Calculated properties

At the PET-OMat-S (machine-learned potential) level, InAu2Sb3 [P3m1] shows a cell volume V of 371.9 Å³ and a number of formula units Z of 2. At the r2SCAN meta-GGA level, Hf4GaC2Bi [P-6m2] shows a unit cell volume (Z = 1) of 137.1 Å³. According to r2SCAN+rVV10, LaPbO2Cl [P21/m] has a cell volume of 221.6 Å³ and a number of atoms in the cell of 10. According to HSE06 hybrid DFT, BeCd3TeSe3 [R3m] has a conventional cell volume (hexagonal axes) of 647.2 Å³ and a number of formula units Z of 3.